Computed values

r2SCAN+U+rVV10 run on TiCl3 (C2/m) finished: T_N = 3.9 K, magnetic transition temperature from mean-field theory (MFT) = 43 K, Weiss temperature θ_W = -30 K, energy span of the magnon dispersion = 13 meV, speed of the fastest magnons = 4.4 km/s
r2SCAN+U+rVV10 run on MnIn6Cl8 (R-3) finished: T_N = 1.1 K, magnetic transition temperature from mean-field theory (MFT) = 1.7 K, Weiss temperature θ_W = -2.3 K, energy span of the magnon dispersion = 0.20 meV, speed of the fastest magnons = 0.18 km/s, velocity of the slowest spin waves = 0.09 km/s